compound	space group	functional	remark	total spin moment [μB/formula unit]
KLiMgCl4	I-4	r2SCAN+rVV10	-	0.00
RbGe4BSe10	I-4	r2SCAN+rVV10	-	0.00
NaInSe2	I-42d	DFT-r2SCAN	-	0.00
MoP2O7	P2_1/c	r2SCAN+U	-	2.0
Na7EuBe8SiO4(AsO4)7	C2	PBE0	the magnetic order is undecided	7.00
MgHfAl	P3	DFT-r2SCAN	the magnetic order is undecided	0.0
Ni3PdBe4	Im-3m	DFT-r2SCAN	the magnetic order is undecided	0.43
Cu2SeCl	I-42d	DFT-HSE06	-	1.0
ZnMnAl4Se8	P-4	r2SCAN+rVV10	-	0.00
Co7Al2	P-3m1	HSE03	another spin order may be lower	12.82
CrBr2	C2/m	r2SCAN+rVV10	-	0.00
lithium iron dioxide (LiFeO2)	Pna2_1	r2SCAN+U	-	0.00
Mn4Co5	I4/mmm	DFT-PBEsol	another spin order may be lower	16.95
GdPd2Al3	P6/mmm	DFT-r2SCAN	-	0.00
Sn3IrF3	R3m	r2SCAN+rVV10	-	0.00
WV2C3	Amm2	r2SCAN+rVV10	another spin order may be lower	1.37
Lu2C2Te	C2/m	r2SCAN+rVV10	-	0.00
(SF6)(SeF6)7	R-3	HSE06+D3	-	0.00
KReCl4F2	I4/mmm	DFT-r2SCAN	another spin order may be lower	2.0
Fe2Co	P-3m1	DFT-r2SCAN	-	7.30
Ni3Fe3O8	Imma	r2SCAN+U	-	0.00
Gd3Ir6GeSi2	P6_3/mmc	PBE+U	another spin order may be lower	21.19
Mg4TiN4	Cmcm	r2SCAN+rVV10	-	0.00
In2GaAs3	I-4m2	DFT-r2SCAN	-	0.00